DFT results

La₂ScLuO₆ (space group Pm, #6) by PBEsol -> unit cell volume (10 atoms) 160.3 Å³
V3W2Mo3 (space group Immm) by PBEsol -> volume of the unit cell 231.5 Å³, number of atoms in the cell 16
Pt2Ge (space group I4/mmm) by PBEsol -> conventional cell volume (6 atoms) 98.62 Å³
UCuO4 (space group P21/c) by MACE-MPA-0 (machine-learned potential) -> cell volume 160.8 Å³, number of formula units Z 2, volume per atom 13.40 Å³
wurtzite InP (space group P63mc) by PBE -> unit-cell volume 105.8 Å³, number of formula units Z 2
CsRbFeH₄ (space group I4̄m2, #119) by r2SCAN -> unit cell volume (14 atoms) 320.6 Å³, volume per atom 22.90 Å³
CsGdSeS (space group P6₃mc, #186) by r²SCAN+rVV10 -> unit cell volume (8 atoms) 246.6 Å³, volume per atom 30.82 Å³
VMn₂Co₃Ge₃ (space group Ima2, #46) by r2SCAN -> unit cell volume (Z = 4) 467.6 Å³, volume per atom 12.99 Å³